DFT results

Q: What does DFT (PBEsol) give for chalcopyrite As2SnZn ((001)-plane biaxial strain: -1%)?
A: The energy relative to the unstrained cell is 1.401 meV/atom and the mean in-plane stress, positive in tension is -0.916 GPa.

Task: estimate the r2SCAN meta-GGA result for Ac2Lu2STe5 (space group Cm) ((010)-plane biaxial strain: -2.4%, cell clamped out of plane).
Answer: energy relative to the unstrained cell 15.14 meV/atom and mean in-plane stress, positive in tension -3.232 GPa

Q: What does PET-MAD-S 1.6 (machine-learned potential) give for FSY (space group Pnma) ((001)-plane biaxial strain: -3%, cell clamped out of plane)?
A: The energy relative to the unstrained cell is 16.02 meV/atom and the mean in-plane stress, positive in tension is -4.449 GPa.

Task: estimate the DFT (PBEsol) result for Ge2N2O (space group Cmc21) (ε_[010] = +2%, uniaxial).
Answer: energy relative to the unstrained cell 2.257 meV/atom and uniaxial stress, positive in tension 2.878 GPa

Q: What does r2SCAN meta-GGA give for AlSiCN (space group P3m1) (+1.5% biaxial strain in the (11-20) plane)?
A: The energy relative to the unstrained cell is 7.039 meV/atom and the mean in-plane stress, positive in tension is 7.335 GPa.

Task: estimate the PET-OMAD-S (machine-learned potential) result for Ga2LiRbS4 (space group I-4) ((100)-plane biaxial strain: +3%).
Answer: energy relative to the unstrained cell 6.285 meV/atom and mean in-plane stress, positive in tension 1.386 GPa

Q: What does SevenNet-l3i5 (machine-learned potential) give for CoFeGaV (space group F-43m) (ε_[001] = -0.8%, uniaxial)?
A: The energy relative to the unstrained cell is 0.106 meV/atom and the uniaxial stress, positive in tension is -0.370 GPa.

Q: What does N12 give for As2GaIn4P3 (space group R3m) (ε_[11-20] = +3%, uniaxial)?
A: The energy relative to the unstrained cell is 5.968 meV/atom and the uniaxial stress, positive in tension is 2.552 GPa.

Q: What does LAK give for BaCaS2 (space group R-3m) ((0001)-plane biaxial strain: +1.6%)?
A: The energy relative to the unstrained cell is 4.044 meV/atom and the mean in-plane stress, positive in tension is 1.423 GPa.

Q: What does DFT (PBEsol) give for Ge2STe (space group Cm) ((001)-plane biaxial strain: -0.5%)?
A: The energy relative to the unstrained cell is 0.284 meV/atom and the mean in-plane stress, positive in tension is -0.399 GPa.

Q: What does r2SCAN meta-GGA give for Br6RbV (space group F-43m) (ε_[001] = +4.5%, uniaxial)?
A: The energy relative to the unstrained cell is 1.156 meV/atom and the uniaxial stress, positive in tension is 0.266 GPa.

Q: What does r2SCAN meta-GGA give for stannite Cu2CdGeSe4 (space group I-42m) (-1.2% uniaxial strain along [110])?
A: The energy relative to the unstrained cell is 0.811 meV/atom and the uniaxial stress, positive in tension is -0.879 GPa.

Q: What does DFT (PBEsol) give for Al2Cd2F2GeO8Si (space group C2) (uniaxial [010] strain of -2.4%, laterally clamped)?
A: The energy relative to the unstrained cell is 6.031 meV/atom and the uniaxial stress, positive in tension is -7.493 GPa.

Q: What does r2SCAN meta-GGA give for Cd4S2SeTe (space group R3m) (ε_[1-100] = +1.5%, uniaxial)?
A: The energy relative to the unstrained cell is 0.925 meV/atom and the uniaxial stress, positive in tension is 0.698 GPa.

Q: What does SevenNet-0 (machine-learned potential) give for W2B3 (space group Imm2) (+1% biaxial strain in the (100) plane)?
A: The energy relative to the unstrained cell is 1.866 meV/atom and the mean in-plane stress, positive in tension is 2.909 GPa.

Task: estimate the WC result for AsIn4P2Sb (space group P3m1) ((0001)-plane biaxial strain: -3%).
Answer: energy relative to the unstrained cell 20.70 meV/atom and mean in-plane stress, positive in tension -3.800 GPa

Task: estimate the DFT (PBEsol) result for ε-CoSi (ε_[110] = -1.2%, uniaxial).
Answer: energy relative to the unstrained cell 1.612 meV/atom and uniaxial stress, positive in tension -4.098 GPa

Q: What does MACE-MPA-0 (machine-learned potential) give for Li7Pt (space group Fm-3m) ((001)-plane biaxial strain: +3%, cell clamped out of plane)?
A: The energy relative to the unstrained cell is 4.796 meV/atom and the mean in-plane stress, positive in tension is 1.530 GPa.

Q: What does r²SCAN+rVV10 give for α-MoO3 ((010)-plane biaxial strain: +1.6%)?
A: The energy relative to the unstrained cell is 1.559 meV/atom and the mean in-plane stress, positive in tension is 1.648 GPa.

Q: What does GFN1-xTB (tight binding) give for W (space group Im-3m) (+1.5% uniaxial strain along [110])?
A: The energy relative to the unstrained cell is 4.349 meV/atom and the uniaxial stress, positive in tension is 5.178 GPa.

Q: What does DFT (PBEsol) give for Cl4I2InNa3 (space group P-1) ((001)-plane biaxial strain: +2%)?
A: The energy relative to the unstrained cell is 1.964 meV/atom and the mean in-plane stress, positive in tension is 0.525 GPa.

Q: What does MACE-MPA-0+D3(BJ) (machine-learned potential) give for Y3Sc2InN6 (space group C2/m) (+1.2% uniaxial strain along [010])?
A: The energy relative to the unstrained cell is 1.802 meV/atom and the uniaxial stress, positive in tension is 3.581 GPa.

Task: estimate the r2SCAN meta-GGA result for α-cristobalite O2Si (space group P41212) ((110)-plane biaxial strain: -1%).
Answer: energy relative to the unstrained cell 0.397 meV/atom and mean in-plane stress, positive in tension -0.452 GPa

Task: estimate the DFT (PBEsol) result for Cu2S2SiTe2Zn (space group C2) ((001)-plane biaxial strain: +1.5%, cell clamped out of plane).
Answer: energy relative to the unstrained cell 4.792 meV/atom and mean in-plane stress, positive in tension 2.315 GPa